Calculated properties

According to PBE+U, Rb<sub>2</sub>Na<sub>3</sub>FeO<sub>4</sub> (Ibam) has a total spin moment of 0.00 μB/formula unit.
According to r2SCAN+rVV10, CaPbCdCl<sub>6</sub> (P-6) has a magnetic moment of 0.00 μB per formula unit.
At the r2SCAN level, Sc<sub>4</sub>As<sub>3</sub>Te (Cmmm) shows a net moment per formula unit of 0.00 μB.
According to r2SCAN, TiRe<sub>2</sub>C<sub>2</sub> (R-3m) has a net magnetic moment of 0.00 μB per formula unit.